With PET-OMat-S (machine-learned potential), we obtain for Bi substituting for Mo (site 2 of 2) in ZrWMo2S8 (space group P3m1) (1 in 8) (remark: doubtful: it includes the strain energy of another functional's geometry) a substitution energy of 5.5 eV.

With DFT-r2SCAN, we obtain for MnFe4Ge6 (space group #5) a density of 7.20 g/cm³, an energy above competing phases of 174 meV/atom, a cohesive energy of 4.00 eV/atom and a states at Fermi level of 0.21 per eV per atom.

Calculations on Cu3Ga2Cr12Se24 (space group #119) with DFT-r2SCAN yield a magnetisation of 0.46 T and a spin polarisation at Fermi level of 68 %.

With DFT-r2SCAN, we obtain for AgZn2MnS4 (space group #121) a shear modulus of 18.1 GPa, a Young's modulus of 50.0 GPa, a Poisson ratio of 0.38, a density of 4.26 g/cm³, a hydrostatic bulk modulus of 69.7 GPa and a universal anisotropy index of 1.9.

Calculations on hole transport in BaCdAsF (space group #129) with r²SCAN + SOC yield a Seebeck coefficient at 900 K (doping 1e+18 per cm³) of 666 μV/K, a Seebeck coefficient at 900 K (doping 1e+19 per cm³) of 472 μV/K, a Seebeck coefficient at 900 K (doping 1e+20 per cm³) of 280 μV/K and a Seebeck coefficient at 900 K (doping 1e+21 per cm³) of 110 μV/K.

With HSE06+D3(BJ), we obtain for ZrSn2S4Se2 (space group #156) (pressurized to 2 GPa) a lowest optical phonon at the zone centre (negative if imaginary) of 33.29 cm⁻¹.

Calculations on Na2CdGeSe4 (space group #5) with r²SCAN+rVV10 yield an electron density of states mass of 0.25 m_e, an effective density of conduction states at 300 K of 3.2e+18 per cm³, a distance to the next conduction band of 1.26 eV, a hole mass of 1.5 m_e, a hole density of states mass of 1.7 m_e and an effective density of valence states at 300 K of 5.4e+19 per cm³.

With DFT-r2SCAN, we obtain for Zr3Mn (space group #123) a plasma frequency of 3.61 eV, a rms Fermi velocity of 3.26 ×10⁵ m/s, a resistivity times mean free path of 13.3 ×10⁻¹⁶ Ω m², a lowest plasma frequency of 2.58 eV, a highest plasma frequency of 4.03 eV and a resistivity times mean free path along best axis of 10.7 ×10⁻¹⁶ Ω m².

Calculations on P4/nmm LaOBr(001) on P42/mnm TiO2(100) with r²SCAN+rVV10 with HSE06 band edges yield a valence offset (film less substrate) of 0.460 eV and a conduction offset (film less substrate) of 2.11 eV.

Calculations on B2 FeRh (110) (space group #221) (slab: large) with DFT-r2SCAN yield an adsorption energy of F by r2SCAN of -0.99 eV.

Calculations on CsCaInO3 (space group #63) with r²SCAN + SOC yield a r2SCAN gap with the coupling of 2.70 eV.

With DFT-r2SCAN, we obtain for BaCuAuSn2 (space group #119) a states at the Fermi level of 0.36 per eV per atom.